DFT results

Compound  Space group  System  Functional  Remark  Result
monoclinic C4H6K2MoO11  P21, monoclinic  -  r²SCAN+U+rVV10  -  hull distance 340 meV per atom; crystal density 2.42 g/cm3
wurtzite aluminum nitride  -  nitrogen-site carbon paired with nitrogen-site carbon  HSE06  -  (0/2+) transition level above the valence band 1.45 eV; (0/2+) transition level below the conduction band 4.15 eV; acceptor ionization energy (-/0) 1.79 eV; (-/0) acceptor level below the conduction band 3.81 eV; (2-/-) double acceptor level above the valence band 2.75 eV; (2-/-) double acceptor level below the conduction band 2.85 eV
orthorhombic Bi2O2(SeO4)  Ccce, orthorhombic  hydrogen in an interstitial position  HSE06  -  (-/+) transition level above the valence band 2.40 eV; (-/+) transition level below the conduction band 1.13 eV
tetragonal Hf2ON2  I4/mmm, tetragonal  at a temperature of 300 K  r2SCAN  -  frequency ω at which the normalized cumulative κL reaches 50% 57 cm-1; frequency ω at which the normalized cumulative κL reaches 90% 213 cm-1
orthorhombic GaAl5As6  Pmm2, orthorhombic  -  PBEsol  -  atomic volume 22.9 Å3/atom
orthorhombic Ca2ScInO5  Cmc21, orthorhombic  -  r2SCAN  -  elastic stiffness C11 206 GPa; elastic stiffness C12 77.3 GPa; elastic stiffness C13 35.4 GPa; elastic stiffness C22 273 GPa; elastic stiffness C23 95.2 GPa; elastic stiffness C33 68.6 GPa
rhombohedral KRb2Ag3BiSb  R3m, rhombohedral  -  PET-OMat-S (machine-learned potential)  -  formation energy from the elements -0.28 eV/atom
SrPtSb  P63/mmc  -  HSE06  -  calculated bandgap 0.00 eV
Co2ZrIn  Fm-3m  -  r2SCAN  -  dNN(Co–In) 2.73 angstrom; dNN(Co–Zr) 2.73 angstrom
Zr2Ni2Pd  P4/mbm  -  r2SCAN  -  unscreened free-carrier plasma energy ħω_p 3.64 eV; minimum principal-axis bare plasma energy ħω_p,min 3.18 eV; lowest plasmon excitation energy 10.08 eV; opaque-surface solar absorptance α_sol 42 %; T_lum (film thickness 10 nm) 24 %; hyperbolic bandwidth 0.00 eV
orthorhombic BaAuSn4  Cmcm, orthorhombic  -  r2SCAN  -  hyperbolic bandwidth 0.00 eV; mean imaginary part of the interband dielectric function from 800 to 2500 nm 41
hexagonal Mg3IrIn3Ge2  P-62m, hexagonal  -  r2SCAN  -  dNN(Ir–In) 2.73 angstrom; dNN(In–Ge) 2.76 angstrom; dNN(Mg–Ir) 2.78 angstrom
cubic CaIn3  Pm-3m, cubic  -  the RPA on formation and cohesion (on r²SCAN's orbitals)  from fcc In  formation energy E_f at the RPA level -0.307 eV/atom
Ca2PdIn  P4/mmm  neutral Ca vacancy, 32-atom cell, from the pure elements  r²SCAN+SOC  doubtful  ΔEf 1.15 eV
monoclinic Ca2AlGeP  P21/m, monoclinic  -  r2SCAN  -  K0 54 GPa
orthorhombic strontium indate  Cmcm, orthorhombic  -  r2SCAN  -  crystal density 6.738 g/cm3; average nearest-neighbor distance ⟨dNN⟩ 2.192 angstrom; length of lattice vector a 3.283 angstrom; lattice parameter b 10.73 angstrom; lattice constant c 10.67 angstrom; mean nearest-neighbour (NN) distance of indium for a coordination number of 6 2.220 angstrom
orthorhombic Sr6Cu2AuBi3  Immm, orthorhombic  lattice fixed to that of Ca6Cu2AuBi3  PBEsol  -  lowest zone-centre optic mode frequency (negative when imaginary) 30.03 cm-1
LiFePO4  Cmcm  neutral P-on-Li antisite, 28-atom cell  r²SCAN+rVV10  -  M_tot per cell 16 Bohr magnetons; maximum atom-resolved spin moment 3.588 Bohr magnetons
rhombohedral Na2TlTbCl6  R3, rhombohedral  -  r²SCAN+rVV10 shifted to the HSE06 gap  4f levels left out  direct-transition absorption onset at α = 1 × 10⁴ cm⁻¹ 5.48 eV; calculated absorption threshold measured from the band-gap energy 0.00 eV; direct-transition absorption onset at α = 10 × 10⁴ cm⁻¹ 5.64 eV; absorption coefficient at 589 nm from direct transitions 0.00 per μm; ideal solar cell efficiency for a 0.5 μm thick absorber with direct absorption only 0.0 %
tetragonal ZrMnCo2Ir2Al2  P-4m2, tetragonal  -  r2SCAN  -  electronic density of states N(EF) with SO coupling 0.19 per eV per atom; cohesive energy Ec including the spin-orbit interaction 5.46 eV/atom
monoclinic ordered Sn0.5Ge0.5O  Pc, monoclinic  (010) biaxial strain, ε = +0.5%  LDA  -  calculated bandgap 1.65 eV
double perovskite Cs2NaScF6  -  fluorine vacancy defect  r²SCAN with HSE06 band edges  -  unpaired-spin count for q = +1 0.00; unpaired-spin count for q = 0 1
Ag3PtRh3O8  C2/m  -  r2SCAN  -  mean Bader charge on silver atoms 0.57 e; mean Bader charge on platinum atoms 1.57 e; mean Bader charge on rhodium atoms 1.37 e; mean Bader charge on oxygen atoms -0.92 e
orthorhombic Y3Zn8  Immm, orthorhombic  -  r2SCAN  -  plasma frequency 5.16 eV; Fermi velocity vF (rms) 5.87 ×10⁵ m/s; λ × ρ0 11.7 ×10⁻¹⁶ Ω m²; minimum unscreened plasma frequency 4.69 eV; maximum plasma energy ħω_p 5.98 eV; best-axis ρλ 8.67 ×10⁻¹⁶ Ω m²